| Crystal | Symmetry | Case | Method | Remark | Result |
|---|---|---|---|---|---|
| potassium tetrafluoroaluminate (KAlF₄) | P2₁/m, no. 11 | p-type conduction | HSE06 + SOC | The holes are so heavy that they may hop rather than move in bands, which the calculation assumes | Seebeck coefficient S at T = 900 K and doping concentration 1e+18 cm⁻³ 867 uV/K; Seebeck coefficient S at T = 900 K and doping concentration 1e+19 cm⁻³ 669 uV/K; Seebeck coefficient S at T = 900 K and doping concentration 1e+20 cm⁻³ 470 uV/K; Seebeck coefficient S at T = 900 K and doping concentration 1e+21 cm⁻³ 271 uV/K |
| ZnNiFe₄O₈ | R3m, no. 160 | - | r2SCAN+U | - | density of states effective mass for electrons 1.4 mₑ; conduction band effective density of states N_c at 300 K 4.3e+19 cm^-3; E(next same-spin CB) − E(lowest CB) 0.00 eV; separation between the spin-up and spin-down conduction band minima 1.44 eV; valence-band hole effective mass 3.8 mₑ; DOS effective mass m*_DOS (holes) 8.6 mₑ |
| Mg₂Cd₄ZnS₇ | R3m, no. 160 | - | DFT-PBEsol | - | min. optical phonon freq. at Γ (imag. as negative) 25.14 cm⁻¹; relative permittivity ε_r (electronic contribution, averaged over directions) 5.591; average lattice thermal conductivity at 300 K 8.127 W m⁻¹ K⁻¹; κ_lat ⊥ c at 300 K 9.124 W m⁻¹ K⁻¹; orientation-averaged phonon thermal conductivity at 300 K for isotopically pure material 8.415 W m⁻¹ K⁻¹; orientationally averaged refractive index in the long-wavelength limit 2.364 |
| Hf3AgC | Cmcm | - | DFT-r2SCAN | - | density of states at the Fermi energy 0.50 per eV per atom |
| L12 Fe3Al | Pm-3m | - | DFT-r2SCAN | - | density of states at the Fermi energy 0.38 per eV per atom |
| hexagonal gallium nitride | - | (Li_Ga–Ge_Ga) defect complex | DFT-HSE06 | - | transition level ε(+1/0) measured from the VBM 0.24 eV; transition level ε(+1/0) measured down from the CBM 2.96 eV; transition level ε(0/-1) measured from the VBM 0.80 eV; transition level ε(0/-1) measured down from the CBM 2.40 eV |
| Ca₂AgAu₄Ge₃ | P4̄m2, no. 115 | - | DFT-r2SCAN | - | Fermi-level density of states g(E_F) in the presence of SOC 0.35 per eV per atom |
| Al₂O₃(0001) [R3̄c] grown on SiC₂N₄(111) [Pn3̄m] | - | - | r2SCAN+rVV10 | - | shortest interatomic distance across the interface 1.63 Å |